hybrid DFT (HSE06) predicts that Hf2N2Te (Fmm2, #42) has a calculated least direct gap of 1.99 eV.

hybrid DFT (HSE06) gives Sr2As2O3Se2 (C2) a calculated least direct gap of 2.73 eV.

hybrid DFT (HSE06) gives Ni2NaRbF6 (R32, #155) a calculated least direct gap of 6.25 eV.

DFT (r2SCAN) predicts that AlMg4NaP4 (C2/m, #12) has a calculated least direct gap of 1.25 eV.

hybrid DFT (HSE06) predicts that InRbS2 (I4/mcm, #140) has a calculated least direct gap of 3.25 eV.

hybrid DFT (HSE06) gives NaCaVO4 (Cmcm) a calculated least direct gap of 5.34 eV.

hybrid DFT (HSE06) gives Nb3Sr2LiO10 (I-4m2, #119) a calculated least direct gap of 3.35 eV.

hybrid DFT (HSE06) gives zinc imide (P4/nmm, #129) a calculated least direct gap of 2.37 eV.

hybrid DFT (HSE06) gives CeNa2Se3 (Cmmm, #65) a calculated least direct gap of 1.68 eV.

hybrid DFT (HSE06) predicts that TaSCl3 (P-421m, #113) has a calculated least direct gap of 3.38 eV.

HSE06+D3 predicts that TiZrZn2N4 (Pc, #7) has a calculated least direct gap of 2.83 eV, a density of 6.09 g/cm³ and an energy above competing phases of 24 meV/atom.

Experiment gives BeCl2 (Ibam) a density of 1.899 g/cm³ (orthorhombic, 298 K). r²SCAN0 predicts that alpha-beryllium dichloride (Ibam, #72) has a calculated least direct gap of 9.32 eV, a density of 1.86 g/cm³ and an energy above competing phases of 9 meV/atom.

hybrid DFT (HSE06) predicts that MgAl2SnAs4 (I-4) has a calculated least direct gap of 1.47 eV.

hybrid DFT (HSE06) gives AlInRb2F6 (Fm-3m, #225) a calculated least direct gap of 5.27 eV.

DFT (r2SCAN) predicts that Ba3Fe2RuO9 (P-3m1) has a calculated least direct gap of 0.40 eV.

DFT (r2SCAN) gives NaNbWO6 (Cm) (no spin) a calculated least direct gap of 3.79 eV.

hybrid DFT (HSE06) gives ordered Cs0.25Rb0.75F (Pm-3m, #221) a calculated least direct gap of 7.19 eV.

hybrid DFT (HSE06) predicts that Hg3BO3 (R-3c, #167) has a calculated least direct gap of 3.75 eV.

HSEsol gives CuCs2Sb (Cmcm, #63) a calculated least direct gap of 1.91 eV, a calculated band gap with spin-orbit coupling of 1.82 eV, a density of 4.81 g/cm³ and an energy above competing phases of -11 meV/atom.

hybrid DFT (HSE06) predicts that TlLuSe2 (R-3m) has a calculated least direct gap of 2.48 eV.

r²SCAN+U predicts that MnCoKF7 (C2/c, #15) has a calculated least direct gap of 1.42 eV.

DFT (r2SCAN) predicts that SnNi2S4 (Cmmm, #65) has a calculated least direct gap of 1.07 eV.

r²SCAN+rVV10 gives Th3Y4Te12 (C2/m, #12) a calculated least direct gap of 1.65 eV.

Experiment gives CsGeCl3 (hexagonal) a density of 3.15 g/cm³ (298 K). HSEsol gives rhombohedral CsGeCl3 (R3m) a calculated least direct gap of 2.57 eV, a density of 3.32 g/cm³ and an energy above competing phases of -19 meV/atom.

hybrid DFT (HSE06) gives BiDyOS2 (P4/nmm, #129) (remark: 4f levels left out) a calculated least direct gap of 1.15 eV.

hybrid DFT (HSE06) gives caesium pyrosulfate (C2, #5) a calculated least direct gap of 6.80 eV.

hybrid DFT (HSE06) predicts that Ba4Sb2ICl (R-3m, #166) has a calculated least direct gap of 1.58 eV.

Experiment gives CaSiO3 (Pm-3m) a density of 4.25 g/cm³ (perovskite). r²SCAN0 gives davemaoite (monocalcium silicate) (Pm-3m, #221) a calculated least direct gap of 8.65 eV, a density of 4.31 g/cm³ and an energy above competing phases of 189 meV/atom.

hybrid DFT (HSE06) gives Sb3AsO6 (R-3m, #166) a calculated least direct gap of 4.25 eV.

r²SCAN+rVV10 predicts that CdK2SiS4 (C2, #5) has a calculated least direct gap of 3.38 eV.

hybrid DFT (HSE06) predicts that AgBaSb (P-6m2, #187) has a calculated least direct gap of 1.34 eV.

hybrid DFT (HSE06) gives YOI (P4/nmm) a calculated least direct gap of 4.71 eV.